Calculated properties

Ca2N [R-3m], -0.75% biaxial strain in the (0001) plane by DFT-PBEsol -> lowest optical phonon frequency at Γ (imaginary shown as negative) 173.0 1/cm
α-B6O by DFT-PBEsol -> lowest optical phonon frequency at Γ (imaginary shown as negative) 370.7 1/cm, orientation-averaged phonon thermal conductivity at 300 K 241.7 W/mK, lattice contribution to the thermal conductivity normal to the c axis at 300 K 267.0 W/mK, c-axis lattice thermal conductivity at 300 K 191.0 W/mK, direction-averaged lattice contribution to the thermal conductivity at 300 K with every element isotopically pure 277.3 W/mK